Crystal  Space group  Functional  Result
defect chalcopyrite CdAl2Se4  I-4  PET-OMAD-S+D3(BJ) (machine-learned potential)  unit-cell volume (Z = 2) 337.4 Å³
In2GaAs3  I-4m2  GGA-PBE  cell volume V (12 atoms) 331.0 Å³
SiGeN2O  P21  r²SCAN  volume of the conventional unit cell (Z = 2) 128.3 Å³
CdO  P42/mnm  LDA  unit cell volume (Z = 4) 131.4 Å³
molybdenum dioxide (MoO2)  R3m, no. 160  r2SCAN+rVV10  conventional cell volume (hexagonal axes, 9 atoms) 100.4 Å³
zirconium triselenide (ZrSe3)  P2_1/m, no. 11  LDA  unit cell volume 177.2 Å³; number of atoms in the cell 8
lithium hexafluoroniobate (LiNbF6)  R-3, no. 148  r²SCAN  unit cell volume (hexagonal axes, 24 atoms) 319.7 Å³
Sc4InSiC2  P-6m2, no. 187  HSE  unit cell volume (8 atoms) 139.3 Å³; volume per atom 17.41 Å³